cubic Ti6InSn (space group Pm-3); PBEsol+DMFT; γel 42.728 mJ/(mol K²)
orthorhombic ordered Sr0.5Ca0.5Rh2Sn2 (space group Cmmm), uniaxial strain ∥ [001]: +1.5%; PBEsol+DMFT; γel 5.270 mJ/(mol K²)
tetragonal Mn4Al (space group I4/m); PBEsol+DMFT; γel 28.195 mJ/(mol K²)
ZrMnGe, (001) film, about 14 Å thick (on the ordered crystal's own axes), with Ti for the outermost Zr; PBEsol+DMFT; γel 8.904 mJ/(mol K²)
TiNi5Sb (space group P4/mmm), on the lattice of TiPd5Sb; PBEsol+DMFT; γel 13.923 mJ/(mol K²)
orthorhombic TiMoSi (space group Pnma), (001) slab, t_film = 4.0 Å; PBEsol+DMFT; γel 7.233 mJ/(mol K²)
hexagonal Ir5Co (space group P-62m); PBEsol+DMFT (remark: not the ground state); γel 23.664 mJ/(mol K²)
tetragonal Mo5Ir4Rh (space group P4/mmm); PBEsol+DMFT; γel 13.95 mJ/(mol K²)
RuPt (space group P4/nmm); PBEsol+DMFT; γel 4.880 mJ/(mol K²)
cubic NiSeS (space group P213); PBEsol+DMFT; γel 9.150 mJ/(mol K²)
hexagonal NiCo5Ge3 (space group P63/mcm); PBEsol+DMFT; γel 46.098 mJ/(mol K²)
orthorhombic SrCoAl2 (space group Cmcm); PBEsol+DMFT; γel 7.800 mJ/(mol K²)
ReVS4 (space group R3m); PBEsol+DMFT; γel 18.864 mJ/(mol K²)
trigonal RuRh (space group P-3m1), (0001) slab, t_film = 17.1 Å; PBEsol+DMFT; γel 5.942 mJ/(mol K²)
tetragonal Ba2TiNbO6 (space group P4/mmm); PBEsol+DMFT; γel 7.04 mJ/(mol K²)
orthorhombic Zr2Ti2Fe2As3 (space group Amm2); PBEsol+DMFT; γel 29.124 mJ/(mol K²)